rubidium iodate in R3m (at the lattice parameters of CsIO₃) was studied in r2SCAN, where its lowest zone-center optical phonon frequency (negative if imaginary) equals 52.59 cm⁻¹, its average ε∞ equals 2.963, its static refractive index n(0) averaged over directions equals 1.721 and its birefringence Δn (ne − no) equals -0.121. the titanium iridium cobalt germanide TiIrCoGe in I4̄m2 (uniaxial strain ∥ [001]: +2%) was studied in PET-OMat-S (machine-learned potential), where its lowest zone-center optical phonon frequency (negative if imaginary) equals 127.7 cm⁻¹. Cd3ZnSe3Te in Cm (at 3 GPa) was studied in PET-OMAD-S (machine-learned potential), where its lowest zone-center optical phonon frequency (negative if imaginary) equals 19.52 cm⁻¹. Within r2SCAN, CsCO₃ in R3̄c is found to have a lowest zone-center optical phonon frequency (negative if imaginary) of -30.96 cm⁻¹. BaPbI in R-3m (+2% uniaxial strain along [11-20]) was studied in MACE-MPA-0+D3(BJ) (machine-learned potential), where its lowest zone-center optical phonon frequency (negative if imaginary) equals 35.49 cm⁻¹. SiGeN2O in P1 (-0.75% biaxial strain in the (001) plane) was studied in PBEsol, where its lowest zone-center optical phonon frequency (negative if imaginary) equals 142.5 cm⁻¹. CV2 in P-3m1 (+1.8% shear strain between [0001] and [1-100]) was studied in GFN1-xTB (tight binding), where its lowest zone-center optical phonon frequency (negative if imaginary) equals 148.1 cm⁻¹. Within PBEsol, SrTiSi₂O₇ in Cmcm is found to have a lowest zone-center optical phonon frequency (negative if imaginary) of 64.27 cm⁻¹, an average ε∞ of 3.307 and a static refractive index n(0) averaged over directions of 1.818. the magnesium cadmium sulfide MgCd₂S₃ in P3̄m1 was studied in PBEsol, where its lowest zone-center optical phonon frequency (negative if imaginary) equals 78.79 cm⁻¹, its lattice thermal conductivity at 300 K, averaged over x, y and z equals 2.138 W/m·K, its κph(300 K) perpendicular to the c axis equals 2.199 W/m·K, its c-axis lattice thermal conductivity at 300 K equals 2.017 W/m·K and its isotopically pure lattice thermal conductivity κ_pure at 300 K, averaged over x, y and z equals 2.146 W/m·K. Within LDA, PoSbBr in P3m1 is found to have a lowest zone-center optical phonon frequency (negative if imaginary) of 75.28 cm⁻¹. ordered Si₀.₅Ge₀.₁₂₅Sn₀.₃₇₅ in R3m was studied in r2SCAN, where its lowest zone-center optical phonon frequency (negative if imaginary) equals 37.50 cm⁻¹. InGa₃Te₃S in P3m1 was studied in r²SCAN+D3(BJ), where its lowest zone-center optical phonon frequency (negative if imaginary) equals 17.35 cm⁻¹.